Simulation summary

r²SCAN+rVV10 with HSE06 band edges predicts that the olivine-type Ca₂GeO₄(010)/orthorhombic Ca₂SiO₄(010) heterointerface, coincidence cell 2 has a VBO (Ca₂GeO₄ relative to Ca₂SiO₄) of -0.0908 eV and a CBO (Ca₂GeO₄ relative to Ca₂SiO₄) of -0.568 eV.
HSE predicts that Sb on La's site in amorphous La2O3 (mean over sites) (remark: this method failed its lab check; a learned potential made the glass) has a (0/2+) charge transition level above the VBM of 2.39 eV and a (0/2+) charge transition level below the CBM of 2.37 eV.
r²SCAN predicts that ScMn₂Ga₅ (No. 139) has an incompressibility of 88 GPa.
r²SCAN predicts that Ba₂Ta₂TeO₁₀ (No. 61) has an rms atomic displacement of barium per Cartesian direction at 298 K of 0.094 Å, an rms atomic displacement of tantalum per Cartesian direction at 298 K of 0.065 Å, an rms atomic displacement of tellurium per Cartesian direction at 298 K of 0.063 Å and an rms atomic displacement of oxygen per Cartesian direction at 298 K of 0.090 Å.